Calculated properties

Br5 Cs4 K1 (space group R-3m); r²SCAN; total magnetic moment: 0.00 μB/formula unit
Ag1 Au1 F4 (space group P4/mbm); r²SCAN; magnetic moment: 0.00 μB/formula unit
YNiSi (space group Pnma); GGA-PBE; net moment m per formula unit: 0.00 μ_B
Na3CeF8 (space group Pm-3m); r²SCAN; net magnetic moment: 1.00 μB per formula unit
Heusler NbCo2Al; GGA-PBEsol (remark: doubtful: the smearing may have much effect on the result); magnetic moment: 1.99 μB per formula unit
FeCo2B (space group Pna21); r²SCAN (remark: another spin order may be lower); magnetic moment: 5.27 μB per formula unit
Cr2 Mn1 O8 W1 (space group Cmmm); HLE17 (remark: other calculations of this phase find no net moment); total spin moment: 9.00 μB per formula unit
Cr1 In1 S5 Zn2 (space group P21/c); r²SCAN+rVV10 (remark: the magnetic order is undecided); magnetic moment: 3.00 μB per formula unit
MnP2 (space group P6/mmm); MN15-L (remark: not the ground state); magnetic moment per formula unit: 0.00 μB
Pt2 Te3 (space group R-3m); r²SCAN+rVV10; magnetic moment: 0.00 μB per formula unit
Co4 Mn1 (space group P-1); r²SCAN (remark: another spin order may be lower); magnetic moment per formula unit: 10.56 μB
Cu1 F12 Hg3 Rb4 (space group I4/mmm); r²SCAN; total spin moment per formula unit: 0.00 μB